First-principles data

Formula & Space group & System & Method & Result \\
\hline
NaW3O8 & Pmma & - & DFT-r2SCAN & lowest plasma energy ħω_p over all polarisations 1.80 eV; median-to-maximum ratio of the plasma frequencies along the three principal axes 0.37; solar absorptance of a flat surface 42 %; luminous transmittance in daylight (10 nm film) 75 %; localized surface plasmon resonance quality factor −ε1/ε2 at 633 nm 1.54; reflectivity at 633 nm 66 % \\
Ca4MgAu & #216 & neutral V_Mg center, Mg-rich chemical potentials & DFT-r2SCAN & formation energy 1.0 eV \\